First-principles data

[r2SCAN+rVV10] ordered Ga0.5Al0.5Te [No. 187]: B/G = 1.57, P-wave velocity VP = 3.16 km/s, vt = 1.86 km/s, average sound speed v_avg = 2.06 km/s, θD = 195 K, κL,min = 0.39 W/mK
[r2SCAN] BeNa2SiO4 [No. 14]: B/G = 1.68, P-wave velocity VP = 7.70 km/s, vt = 4.44 km/s, average sound speed v_avg = 4.93 km/s, θD = 665 K, κL,min = 1.9 W/mK
[r2SCAN] BaAg2F8 [I-4]: B/G = 3.20, P-wave velocity VP = 2.82 km/s, vt = 1.33 km/s, average sound speed v_avg = 1.49 km/s, θD = 178 K, κL,min = 0.49 W/mK
[r2SCAN+rVV10] LuO2H2Br [No. 11]: B/G = 1.70, P-wave velocity VP = 3.95 km/s, vt = 2.27 km/s, average sound speed v_avg = 2.52 km/s, θD = 327 K, κL,min = 0.90 W/mK
[r2SCAN] In3MnHf4 [No. 123] (remark: metallic, and in good metals electrons carry most of the heat): B/G = 1.77, P-wave velocity VP = 4.03 km/s, vt = 2.28 km/s, average sound speed v_avg = 2.54 km/s, θD = 276 K, κL,min = 0.64 W/mK
[r2SCAN] Mo2V3Nb2 [No. 166] (remark: metallic, and in good metals electrons carry most of the heat): B/G = 3.26, P-wave velocity VP = 5.66 km/s, vt = 2.64 km/s, average sound speed v_avg = 2.97 km/s, θD = 356 K, κL,min = 0.98 W/mK
[r2SCAN+rVV10] C10H10O2S2 [No. 15]: B/G = 2.24, P-wave velocity VP = 3.67 km/s, vt = 1.94 km/s, average sound speed v_avg = 2.17 km/s, θD = 299 K, κL,min = 0.90 W/mK
[r2SCAN] LiTmSiO4 [Pnma]: B/G = 1.78, P-wave velocity VP = 5.61 km/s, vt = 3.18 km/s, average sound speed v_avg = 3.54 km/s, θD = 465 K, κL,min = 1.3 W/mK
[r2SCAN] In2Hf4CP [No. 164] (remark: metallic, and in good metals electrons carry most of the heat): B/G = 1.56, P-wave velocity VP = 4.65 km/s, vt = 2.73 km/s, average sound speed v_avg = 3.03 km/s, θD = 337 K, κL,min = 0.79 W/mK
[r2SCAN] Ni3Co3Nb2 [No. 47] (remark: metallic, and in good metals electrons carry most of the heat): B/G = 1.97, P-wave velocity VP = 6.36 km/s, vt = 3.50 km/s, average sound speed v_avg = 3.90 km/s, θD = 509 K, κL,min = 1.4 W/mK
[r2SCAN+U] CrDyTeO6 [No. 163]: B/G = 2.02, P-wave velocity VP = 6.46 km/s, vt = 3.52 km/s, average sound speed v_avg = 3.93 km/s, θD = 508 K, κL,min = 1.4 W/mK
[r2SCAN] Sc5Ge2Te2 [No. 64] (remark: metallic, and in good metals electrons carry most of the heat): B/G = 1.59, P-wave velocity VP = 4.99 km/s, vt = 2.92 km/s, average sound speed v_avg = 3.24 km/s, θD = 344 K, κL,min = 0.77 W/mK
[r2SCAN] CeTe2O6 [No. 14]: B/G = 1.71, P-wave velocity VP = 3.75 km/s, vt = 2.15 km/s, average sound speed v_avg = 2.39 km/s, θD = 285 K, κL,min = 0.72 W/mK
[r2SCAN] ZrSnO4 [Cmmm]: B/G = 2.13, P-wave velocity VP = 7.49 km/s, vt = 4.02 km/s, average sound speed v_avg = 4.49 km/s, θD = 576 K, κL,min = 1.6 W/mK
[r2SCAN] InZn5Rh6 [No. 71] (remark: metallic, and in good metals electrons carry most of the heat): B/G = 2.30, P-wave velocity VP = 5.33 km/s, vt = 2.79 km/s, average sound speed v_avg = 3.13 km/s, θD = 388 K, κL,min = 1.1 W/mK
[r2SCAN] RhMg4La [No. 51] (remark: metallic, and in good metals electrons carry most of the heat): B/G = 2.15, P-wave velocity VP = 4.39 km/s, vt = 2.35 km/s, average sound speed v_avg = 2.63 km/s, θD = 274 K, κL,min = 0.62 W/mK